formula  space group  case  functional  remark  result
cubic ZnPdRhIn  F-43m  -  SCAN+rVV10  -  volume 15.0 Å³/atom
tetragonal SnIn2S  I-42d  biaxial ε_∥ = -1.5%, (001) plane  r²SCAN  doubtful: the gap is so narrow that the bands may be crossed or inverted  calculated direct band gap 0.100 eV